First-principles data

compound, symmetry, case, theory, remark, result
Ba4PbCl10, R-3m, -, r²SCAN+rVV10, -, avg. on-site spring constant k of Ba 73 N/m; avg. on-site spring constant k of Pb 43 N/m; avg. on-site spring constant k of Cl 46 N/m
NiPd6B, R-3, "double counting: fixed, bands: pbesol, kelvin: 600", "PBEsol+DMFT at 600 K with a fixed double counting, paramagnetic", -, "Eg (DMFT, paramagnetic) 0.0 eV; largest PM-state long-lived site magnetic moment along one axis calculated with DMFT 0.80 Bohr magnetons; largest instantaneous local magnetic moment along one axis from DMFT 1.06 Bohr magnetons"
Hf4RuIr3, I4/mmm, -, r2SCAN, -, imaginary part of the interband dielectric function at 3 eV 12; imaginary part of the interband dielectric function at 5 eV 13
A-type La2O3, -, complex of a Si dopant on a La site and a Zr dopant on a La site, r2SCAN, the host may rearrange around Si_La–Zr_La(0), E(+2/0) - E_VBM 3.67 eV
wurtzite GaSb, -, O dopant on a Sb site, r²SCAN+rVV10 with HSE06 band edges, further charges may be stable, "zero-phonon line energy E_ZPL for capture of an electron by the defect with charge +1 0.52 eV; Franck–Condon shift for electron capture at charge +1 0.21 eV; avg. phonon energy (e⁻ capture at q = +1) 10 meV; S (Huang–Rhys, lower bound) for e⁻ capture at q = +1 20.5; classical nonradiative multiphonon (NMP) barrier for electron capture in charge state +1 0.11 eV; photoluminescence peak energy for radiative recombination of a conduction-band electron with the defect in charge state +1 0.31 eV"
chalcopyrite CuGaTe2, I-42d, -, phonons at Γ and the response to a field (r²SCAN+rVV10), -, static relative permittivity supplied to AMSET 13.3; effective PO phonon energy ħω_PO 25 meV
Hg2PbGeP4, I-4, -, LDA, -, lowest optical phonon frequency at Γ (imaginary shown as negative) 38.34 cm⁻¹
tetragonal SrMoO4, -, CB electrons, HSE06 + spin-orbit coupling, -, peak relaxation-time-normalized power factor at 300 K 6.4 ×10¹⁰ W/(m K² s); peak relaxation-time-normalized power factor at 600 K 14 ×10¹⁰ W/(m K² s); peak relaxation-time-normalized power factor at 900 K 19 ×10¹⁰ W/(m K² s)
Ag5SbSe5, C2/m, -, r2SCAN, -, average interband ε₂ between 800 and 2500 nm 16
Cs2ReI4Cl2, C2/m, -, r²SCAN+rVV10, -, convex hull distance ΔE_hull 22 meV per atom; energy of cohesion 3.15 eV per atom; D_calc 5.01 g cm⁻³; E_form (SOC) -1.133 eV per atom
I-42d CuAlTe2(110) grown on F-43m CdS(110), -, -, r²SCAN+rVV10, this method missed its lab check, conduction band discontinuity ΔEc (positive if higher in CuAlTe2) 1.69 eV
Ag4Ni3Sb2O10, C2/m, -, r²SCAN+U, -, single-crystal elastic constant C46 0.9 GPa